Ba3CaBi2O9 (P-3m1) / DFT-r2SCAN / electric field gradient Vzz at Ca: -0.66 ×10²¹ V/m² / EFG asymmetry parameter η at the Ca site: 0.00 / size of the Ca NMR quadrupolar coupling CQ: 0.655 MHz / highest ν_NQR(Ca): 0.140 MHz / electric field gradient Vzz at Bi: 12.7 ×10²¹ V/m² / EFG asymmetry parameter η at the Bi site: 0.00
CaLa2HfO6 (R-3) / DFT-HSE06 / atomic volume: 14.7 Å³/atom
Mg2Cd3S3Te2 (R3m), +1.6% uniaxial strain along [11-20] / PET-OMat-S+D3(BJ) (machine-learned potential) / lowest ω_opt(Γ) (< 0 if imaginary): 21.10 1/cm
BaMoAgP3 (P21/m) / DFT-r2SCAN / density: 4.85 g/cm³ / formation energy with respect to competing phases: 336 meV/atom / cohesion energy: 3.85 eV atom⁻¹
YOsPO (P4/nmm) / DFT-r2SCAN / average Bader charge of Y: 2.15 e / average Bader charge of Os: -0.29 e / average Bader charge of P: -0.44 e / average Bader charge of O: -1.43 e
Na8GeSi6O18 (R-3m) / DFT-HSE06 / calculated band gap: 6.18 eV
YSi2(10-10) [P6/mmm]/SnF3(100) [Fm-3m] interface, coincidence cell 2 / r²SCAN+rVV10 with HSE06 band edges (remark: this method failed a lab check: a barrier's change between two metals on one substrate) / φBn: 1.05 eV / φBp: 2.92 eV
TiN(100) [Fm-3m] on a RbLaS2(10-14) [R-3m] substrate / r²SCAN+rVV10 / shortest nearest-neighbour distance across the interface: 2.61 Å / interface dipole potential step ΔV: 0.328 eV